Simulation summary

1. MnAlCm3S7 (#173): r²SCAN formation energy per atom -1.89 eV atom⁻¹
2. zirconium tritelluride (#11): r2SCAN+rVV10 formation energy per atom -0.83 eV atom⁻¹
3. ordered Y3SbTe1.5Se0.5 (#12): r2SCAN+rVV10 formation energy per atom -1.61 eV atom⁻¹
4. Y5RuBi2 (#62): r2SCAN+rVV10 formation energy per atom -0.74 eV atom⁻¹
5. Al3AsS3 (#186): r2SCAN+rVV10 formation energy per atom -1.02 eV atom⁻¹
6. Ba2ZnCu (#123): r²SCAN formation energy per atom -0.01 eV atom⁻¹
7. C6H12F6O8S4Sr (#15): r2SCAN+rVV10 formation energy per atom -1.04 eV atom⁻¹
8. Ni4PdPt3 (#139): PET-OMat-S (machine-learned potential) formation energy per atom -0.07 eV atom⁻¹